{"compound": "Ta5B4C2", "space_group": "#71", "method": "PBE", "magnetic moment [μB per formula unit]": 0.00}
{"compound": "ScCoF6", "space_group": "R-3", "method": "HSE06", "remark": "other calculations of this phase find no net moment", "magnetic moment [μB per formula unit]": 4.0}
{"compound": "Co3Pd2Pt3", "space_group": "#156", "method": "r2SCAN", "remark": "another spin order may be lower", "magnetic moment [μB per formula unit]": 7.76}
{"compound": "L12 CrNi3", "space_group": "#221", "method": "HSE06", "magnetic moment [μB per formula unit]": 5.08}
{"compound": "YSc7O12", "space_group": "#15", "method": "HSE06", "magnetic moment [μB per formula unit]": 0.00}
{"compound": "Rb2PoF6", "space_group": "#87", "method": "PBE0", "magnetic moment [μB per formula unit]": 0.00}
{"compound": "Pb2TeO2F4", "space_group": "#12", "method": "r²SCAN+rVV10", "magnetic moment [μB per formula unit]": 0.00}
{"compound": "Zn8PtSc15O32", "space_group": "#12", "method": "HSE06", "remark": "the magnetic order is undecided", "magnetic moment [μB per formula unit]": 1.00}
{"compound": "Sn15IrTe16", "space_group": "#229", "method": "r²SCAN+rVV10", "magnetic moment [μB per formula unit]": 0.00}
{"compound": "Co3PtCu2", "space_group": "#164", "method": "r2SCAN", "remark": "the magnetic order is undecided", "magnetic moment [μB per formula unit]": 6.0}
{"compound": "Cs3Cu3Mg2ZnTe6", "space_group": "#44", "method": "r2SCAN", "magnetic moment [μB per formula unit]": 0.00}
{"compound": "WAl3", "space_group": "#194", "method": "r2SCAN", "magnetic moment [μB per formula unit]": 0.00}